Simulation summary

Formula	Symmetry	Method	Remark	Result
rock-salt NaBr	-	MACE-MPA-0 (machine-learned potential)	-	conventional cell volume (Z = 4) 220.7 Å³; volume per atom 27.59 Å³
FeCo2F6	C2/m	r2SCAN+U	-	conventional cell volume 210.8 Å³; number of formula units Z 2; volume per atom 11.71 Å³
Ru3MnW2	P4/mmm	WC	not the ground state	volume of the unit cell 82.76 Å³; number of atoms in the cell 6
AuSrBaP	F-43m	hybrid DFT (HSE06)	-	volume of the unit cell 459.6 Å³; number of atoms in the cell 16; volume per atom 28.73 Å³
Zr3HfCN3	P3m1	SevenNet-0 (machine-learned potential)	-	volume of the unit cell 98.89 Å³; number of atoms in the cell 8; volume per atom 12.36 Å³
GaAgV4C2	P-6m2	DFT (r2SCAN)	-	volume of the conventional unit cell (8 atoms) 97.12 Å³
GaAlZnCu2	Fmm2	DFT (r2SCAN)	-	cell volume 1153 Å³; number of formula units Z 16; volume per atom 14.41 Å³
AlGa2P3	Cc	DFT (r2SCAN)	-	unit cell volume 487.8 Å³; number of atoms in the cell 24; volume per atom 20.33 Å³
BiKP2S6	P21	DFT (r2SCAN)	-	conventional cell volume (20 atoms) 501.8 Å³; volume per atom 25.09 Å³
Al3Zr5C2	Cmcm	DFT (r2SCAN)	-	unit cell volume (Z = 4) 692.4 Å³
Pd14AgSb	P4/mmm	DFT (r2SCAN)	-	conventional cell volume (16 atoms) 245.1 Å³; volume per atom 15.32 Å³
Bi2NbTa	Cm	DFT-PBE	-	cell volume V 379.3 Å³; number of formula units Z 4
ordered MoSe0.5S1.5	P3m1	r2SCAN+rVV10	-	volume of the unit cell (6 atoms) 112.0 Å³
Fe2Co2Ni	I4mm	DFT (LDA)	-	cell volume 98.07 Å³; number of formula units Z 2
InPdIrHf	F-43m	DFT-PBEsol	-	unit cell volume (16 atoms) 271.9 Å³
BeV2P	Pmn21	DFT (r2SCAN)	-	conventional cell volume (Z = 2) 90.24 Å³
TlAgI2	I4/mcm	DFT-PBEsol	-	unit cell volume (Z = 4) 510.0 Å³
ZrHfSc6Mg4	I4/mmm	PET-MAD-S 1.6 (machine-learned potential)	-	conventional cell volume 569.3 Å³; number of atoms in the cell 24
ZrSiCSn	Pmm2	PET-OMat-S (machine-learned potential)	-	cell volume (4 atoms) 75.37 Å³
HgAs2O6	P-31m	DFT (r2SCAN)	-	unit cell volume 103.5 Å³; number of formula units Z 1
Co4IrRu	C2/m	DFT-PBEsol	-	cell volume 151.9 Å³; number of atoms in the cell 12
BP	P63/mmc	PBEsol+D3(BJ)	-	cell volume V 39.43 Å³; number of formula units Z 2
Ag2AsPN4	I-4	optB88-vdW	-	volume of the conventional unit cell 197.3 Å³; number of formula units Z 2
CsLiZnF4	P4/mmm	PET-OMat-S (machine-learned potential)	-	cell volume V 121.4 Å³; number of atoms in the cell 7
perovskite GaDyO3	-	DFT (r2SCAN)	-	cell volume V (20 atoms) 219.6 Å³; volume per atom 10.98 Å³
CdAs2O6	P-31m	DFT (r2SCAN)	-	cell volume (Z = 1) 99.72 Å³
Sc3SiSe2	C2/m	DFT (r2SCAN)	-	unit-cell volume (Z = 4) 493.4 Å³
Ta5Hf3C8	R-3m	MACE-MPA-0 (machine-learned potential)	-	unit cell volume (hexagonal axes, 48 atoms) 555.7 Å³; volume per atom 11.58 Å³
GaScO3	R3m	rev-vdW-DF2	-	conventional cell volume (hexagonal axes, Z = 3) 177.4 Å³
MgB2C2	Pnnm	PET-MAD-S 1.6 (machine-learned potential)	-	conventional cell volume (10 atoms) 92.34 Å³; volume per atom 9.234 Å³
Sn5RhCa	P4/mmm	OFR2	-	unit cell volume 166.0 Å³; number of atoms in the cell 7; volume per atom 23.71 Å³
CsBa4Si5	Pmmn	r2SCAN+rVV10	-	volume of the conventional unit cell 1431 Å³; number of formula units Z 4; volume per atom 35.78 Å³